Q: What does r2SCAN give for In3GaN2As2 (Cm)?
A: The cell volume V is 317.4 Å³, the number of formula units Z is 2 and the volume per atom is 19.84 Å³.

Q: What does vdW-DF-cx give for Pt?
A: The cell volume V (4 atoms) is 60.68 Å³ and the volume per atom is 15.17 Å³.

Q: What does SCAN+rVV10 give for Mg2 O4 Ti1 (Pbam)?
A: The cell volume V (14 atoms) is 141.0 Å³.

Task: estimate the r2SCAN result for Hg4 Na1 O4 Y1 (C2/m).
Answer: cell volume V 353.2 Å³ and number of atoms in the cell 20

Task: estimate the EAM (force field) result for L12 PtFe3 (Pm-3m).
Answer: cell volume V 47.73 Å³ and number of atoms in the cell 4

Q: What does vdW-DF-cx give for Ag5 Cu1 (Pmmm)?
A: The cell volume V (6 atoms) is 96.48 Å³.

Task: estimate the r2SCAN result for Be2Ge2SbAs3 (C2).
Answer: cell volume V (16 atoms) 337.8 Å³

Q: What does r2SCAN+U+rVV10 give for Cl3 Na1 V1 (Cmcm)?
A: The cell volume V is 481.2 Å³ and the number of atoms in the cell is 20.

Q: What does B3LYP give for Cd1 Te1?
A: The cell volume V (Z = 4) is 298.2 Å³.

Task: estimate the MACE-MPA-0 (machine-learned potential) result for La1 O7 Si2 Y1 (C2).
Answer: cell volume V 310.1 Å³ and number of atoms in the cell 22

Q: What does HSE06 give for Al1 Ba1 Na1 Pd1 S4 (I-4)?
A: The cell volume V is 361.8 Å³ and the number of atoms in the cell is 16.

Q: What does PBEsol give for Cs2 Ni1 O2 (I4/mmm)?
A: The cell volume V (Z = 2) is 253.8 Å³ and the volume per atom is 25.38 Å³.

Task: estimate the r2SCAN result for HfCu (Cmcm).
Answer: cell volume V (8 atoms) 134.1 Å³

Q: What does spline MEAM (force field) give for Si (C2/m)?
A: The cell volume V (16 atoms) is 325.5 Å³.

Task: estimate the MACE-MPA-0 (machine-learned potential) result for Sc3NiZn2 (P4/mmm).
Answer: cell volume V (6 atoms) 106.0 Å³

Q: What does HSE06 give for C4 Na2 O8 Zn1 (P-1)?
A: The cell volume V (Z = 1) is 203.1 Å³.

Task: estimate the PET-MAD-S 1.6 (machine-learned potential) result for As1 Cl1 Cu1 Mg1 (I-4m2).
Answer: cell volume V (16 atoms) 310.1 Å³

Q: What does MACE-MPA-0 (machine-learned potential) give for Co5 Fe3 Mn3 Si5 (R3m)?
A: The cell volume V (hexagonal axes, Z = 3) is 517.3 Å³ and the volume per atom is 10.78 Å³.

Task: estimate the r2SCAN result for Ag1 Au1 Pd2 (R3m).
Answer: cell volume V (hexagonal axes, 12 atoms) 193.2 Å³

Q: What does r2SCAN+D4 give for In2 O5 Sr2 (I-42m)?
A: The cell volume V (18 atoms) is 287.7 Å³.

Task: estimate the r2SCAN result for Co1 Er2 Ge2 (C2/m).
Answer: cell volume V (20 atoms) 382.0 Å³ and volume per atom 19.10 Å³

Q: What does PBEsol give for Ca1 O6 Sr1 Ta2 (Imm2)?
A: The cell volume V is 252.4 Å³ and the number of formula units Z is 2.

Task: estimate the PET-MAD-S 1.6 (machine-learned potential) result for HfIr2Zn (P4/mmm).
Answer: cell volume V (4 atoms) 61.06 Å³ and volume per atom 15.26 Å³

Q: What does r2SCAN give for Nb1 Ta3 W8 (Cm)?
A: The cell volume V (24 atoms) is 395.9 Å³.